- GaSi3 [P-3, #147]: DFT (r2SCAN) magnetic moment per formula unit 0.00 μB